DFT results

Calculations on FeNiB₂ (Pmc2₁, No. 26) with PET-OMat-S (machine-learned potential) yield a unit cell volume of 63.37 Å³ and a number of formula units Z of 2. Calculations on rhombohedral Bi₂Te₃ (R-3m, No. 166) with SCAN yield a unit cell volume (hexagonal axes) of 537.6 Å³ and a number of atoms in the cell of 15. Calculations on BiSb₃Te₆ (Imm2, No. 44) with r2SCAN yield a unit cell volume (Z = 2) of 649.3 Å³. Calculations on B₂NAs (P-6m2, No. 187) with LDA yield a unit cell volume (4 atoms) of 51.04 Å³. With PET-OMAD-S (machine-learned potential), we obtain for NbWCN (Pmma, No. 51) a unit cell volume (8 atoms) of 82.89 Å³. Calculations on VB₂ (R-3m, No. 166) with MACE-MPA-0 (machine-learned potential) yield a unit cell volume (hexagonal axes, Z = 6) of 150.8 Å³ and a volume per atom of 8.380 Å³. With r2SCAN, we obtain for Sr₂YIn₃ (Cmmm, No. 65) a unit cell volume (24 atoms) of 740.2 Å³. With r2SCAN, we obtain for Ba3AlN3 (P21/c) a unit cell volume (28 atoms) of 551.0 Å³ and a volume per atom of 19.68 Å³. With r2SCAN, we obtain for Y₃Ni₂Sn₂ (Immm, No. 71) a unit cell volume of 327.2 Å³ and a number of atoms in the cell of 14. With PET-OMat-S (machine-learned potential), we obtain for ordered W₀.₅Mo₀.₅Si₂ (P4/nmm, No. 129) a unit cell volume (12 atoms) of 163.5 Å³. With vdW-DF2, we obtain for ZrNb₅N₆ (P-6m2, No. 187) a unit cell volume of 140.9 Å³, a number of atoms in the cell of 12 and a volume per atom of 11.74 Å³. Calculations on Cu6InSn (P-6m2) with MACE-MPA-0 (machine-learned potential) yield a unit cell volume (8 atoms) of 115.4 Å³. With r²SCAN+U, we obtain for Mn₂VF₆ (P312, No. 149) a unit cell volume (Z = 1) of 113.9 Å³. Calculations on BaCu₃ (R-3m, No. 166) with HSE06 yield a unit cell volume (hexagonal axes, 12 atoms) of 267.9 Å³. With r2SCAN, we obtain for La2Pd3InGa4 (P-4m2) a unit cell volume (10 atoms) of 204.3 Å³ and a volume per atom of 20.43 Å³. Calculations on orthorhombic PdGe with PBEsol yield a unit cell volume of 126.5 Å³, a number of atoms in the cell of 8 and a volume per atom of 15.82 Å³. With r2SCAN, we obtain for Sr₃RhSi (Amm2, No. 38) a unit cell volume of 330.6 Å³, a number of formula units Z of 2 and a volume per atom of 33.06 Å³. Calculations on MnRh2Cd4 (P4/mmm) with BEEF-vdW yield a unit cell volume (7 atoms) of 138.2 Å³. Calculations on InBr₃ (C2/m, No. 12) with HSE06+D3 yield a unit cell volume of 523.7 Å³ and a number of formula units Z of 4. Calculations on Mo₂SeS₃ (P3m1, No. 156) with GFN1-xTB (tight binding) (remark: doubtful: it relaxed to a cell whose proportions differ from the given one's by over 8%) yield a unit cell volume of 110.7 Å³, a number of formula units Z of 1 and a volume per atom of 18.45 Å³. With HSE06+D3(BJ), we obtain for V₂Se (P4/nmm, No. 129) a unit cell volume (6 atoms) of 85.15 Å³. Calculations on SnNiSb (F-43m) with PBEsol yield a unit cell volume (12 atoms) of 246.3 Å³. Calculations on rock-salt PbSe (Fm-3m, No. 225) with PW91 yield a unit cell volume of 238.6 Å³ and a number of formula units Z of 4. With rVV10, we obtain for AlCl₃ (C2/m, No. 12) a unit cell volume (16 atoms) of 358.2 Å³.